Simulation summary

Compound  Space group  Theory  Remark  Result
NbRu4TaTi2  P4/mmm  r²SCAN  -  cell volume (8 atoms) 120.7 Å³; volume per atom 15.09 Å³
WNi4Pt  F-43m  r²SCAN  -  conventional cell volume (24 atoms) 283.4 Å³
MnN3Zn2  Cmc2_1  PET-OMat-S (machine-learned potential)  not the ground state  cell volume 275.7 Å³; number of formula units Z 4; volume per atom 11.49 Å³
Na2Se5Si2  Cmcm  r²SCAN+rVV10  -  unit-cell volume 1893 Å³; number of atoms in the cell 72